We ran DFT-PBEsol on Cr substituting for Pd in PdPbF6 (R-3m) (1 in 4) (remark: doubtful) and found that its calculated widest DOS gap near the Fermi level EF is 1.101 eV.

When a barium oxide (100)/copper indium diselenide (101) stack, lattice match 2 is calculated with r2SCAN+rVV10 with HSE06 band edges, the valence band offset Ev(BaO) − Ev(CuInSe2) is -0.450 eV and the conduction band offset Ec(BaO) − Ec(CuInSe2) is 2.04 eV.

We ran r2SCAN with HSE06 band edges on H_i in CuSrSeF (P4/nmm) and found that its 0–0 transition energy for hole capture starting from charge state -1 is 1.47 eV, its lattice relaxation energy for hole capture by the -1 charge state is 0.42 eV, its average phonon energy for hole capture in charge state -1 is 83 meV and its PL band maximum ħω_max for radiative capture of a VBM hole in charge state -1 is 1.05 eV.

When the (1 1 1) surface plane of thortveitite-type Sc2Ge2O7 is calculated with DFT-r2SCAN, the specific surface energy is 1.13 J m⁻².

We ran DFT-PBEsol on CoWP (P-62m) and found that its DOS within ~0.2 eV of EF is 0.653 states/eV per atom.

When Ni6CoCr (Amm2) is calculated with DFT-r2SCAN, the resistivity–mean free path product along the worst axis is 11.3 ×10⁻¹⁶ Ω m² and the transport spin polarization is 3 %.

We ran rVV10 on Ag2MnI4 (P-42m) and found that its maximum local spin moment is 4.369 μB.

When Na2RbBS3 (Pmmn) is calculated with r2SCAN+rVV10, the mean atomic volume is 24.0 Å³/atom.

We ran DFT-r2SCAN on Al4CdP4Te (R3m) (under uniaxial strain of -1% in the [11-20] direction) and found that its average transverse strain is 0.248 %.

When VInO4 (Pnc2) (at a temperature of 600 K) is calculated with DFT-r2SCAN, the median free path of the heat carriers is 8.8 nm, the median heat-carrier speed is 3.1 km s⁻¹ and the τ_median of heat-conducting phonons is 2.6 ps.

When Sn4InBiK12O18 (Cm) is calculated with DFT-HSE06, the calculated energy band gap is 2.86 eV.

We ran r2SCAN with HSE06 band edges on Se_Zn in Zn2MgSe3 (Cc) (4a site at x = 0.0, y = 0.42, z = 0.0, growth conditions giving the lowest defect formation energy) and found that its defect formation energy at mid-gap is 1.79 eV.

When Ni2GeTe (Pmmn) is calculated with DFT-r2SCAN, the resistivity–mean free path product along the worst axis is 13.1 ×10⁻¹⁶ Ω m².

When CaCu2SiS3Se (Cm) is calculated with DFT-r2SCAN, the mean Ca-site bond distance (CN = 4) is 2.787 angstrom.

When BaSr2SnO (P4/mmm) is calculated with DFT-HSE06, the mean atomic volume is 29.2 Å³/atom.

When W3V5O20 (P-1) is calculated with r2SCAN+U, the nearest-neighbour V–O distance is 1.59 angstrom and the nearest-neighbour W–O distance is 1.73 angstrom.

When Sr3ZnGa (Cmcm) is calculated with r2SCAN+rVV10, the mean Sr Bader volume is 26.2 Å^3, the mean Zn Bader volume is 42.4 Å^3 and the mean Ga Bader volume is 46.3 Å^3.

When NiHfS3 (R-3m) is calculated with r2SCAN+rVV10, the formation energy per atom is -1.24 eV atom⁻¹.

When AuCs (Cmcm) is calculated with r2SCAN with spin–orbit coupling, the valence-band spin splitting Δv is 0.00 meV, the VB spin-splitting coefficient α is 0.00 eV Å, the magnitude of the conduction-band spin splitting is 0.00 meV and the coefficient α of the linear-in-k spin splitting in the conduction band is 0.00 eV Å.

When AgCo3TaNb (R3m) is calculated with DFT-HSE06, the DOS within ~0.4 eV of EF is 0.542 states/eV per atom.

We ran DFT-r2SCAN on epsilon-Al8Fe5 and found that its DOS within ~0.4 eV of EF is 0.349 states/eV per atom, its spin polarisation of the electronic states near the Fermi level is -35.51 % and its maximum local spin moment is 2.186 μB.

When NiRhPtAl (I-4m2) is calculated with DFT-r2SCAN, the calculated band gap including spin-orbit coupling is 0.00 eV.

We ran DFT-r2SCAN on orthorhombic UB2C and found that its elastic constant C11 is 378 GPa, its elastic constant C12 is 103 GPa, its elastic constant C13 is 52.7 GPa, its elastic constant C22 is 339 GPa, its elastic constant C23 is 51.2 GPa and its elastic constant C33 is 528 GPa.

When O_i in RbZnH2Se2O6Cl (P2/c) is calculated with DD-RSH-CAM, the (2+/0) transition level above the valence band is 2.33 eV, the (2+/0) transition level below the conduction band is 5.71 eV, the (0/2−) transition level above the valence band is 4.35 eV and the (0/2−) transition level below the conduction band is 3.69 eV.